First-principles data

compound & space group & functional & result \\
\hline
H$_{2}$Te$_{2}$O$_{3}$F$_{4}$ & Fdd2, no. 43 & r2SCAN+rVV10 & electron mass (along a) 1.2 m_e; electron mass (along c) 4.1 m_e; electron mass (along b) 8.8 m_e \\
Ag$_{3}$Tb$_{2}$CsSe$_{5}$ & Cmcm, no. 63 & r2SCAN+rVV10 & electron mass (along b) 0.20 m_e; electron mass (along a) 0.25 m_e; electron mass (along c) 0.30 m_e \\
C11H9FN2O5 & P-1 & r2SCAN+rVV10 & electron mass (at 3° from [01−1]) 2.3 m_e; electron mass (at 9° from [011]) 10 m_e; electron mass (at 2° from the normal to the bc plane) 39 m_e \\
K2LiRhCl6 & P-3m1 & r2SCAN+rVV10 & electron mass (in the ab plane) 1.0 m_e; electron mass (along c) 12 m_e \\
MnGa2Se2S2 & P1 & r2SCAN & electron mass (at 7° from a) 1.0 m_e; electron mass (at 14° from [1−11]) 1.5 m_e; electron mass (at 20° from [111]) 2.1 m_e \\
rubidium molybdenum sulfide (Rb2MoS3) & P-1 & r2SCAN+rVV10 & electron mass (at 17° from [1−11]) 4.4 m_e; electron mass (at 22° from [10−1]) 4.9 m_e; electron mass (at 14° from b) 6.6 m_e \\
Cr$_{3}$TeO$_{8}$ & P6$_{3}$mc, no. 186 & r2SCAN+U & electron mass (in the ab plane) 4.8 m_e; electron mass (along c) 14 m_e \\
Ba$_{3}$GeO & I4/mcm, no. 140 & r2SCAN+rVV10 & electron mass (in the ab plane) 0.55 m_e; electron mass (along c) 0.090 m_e \\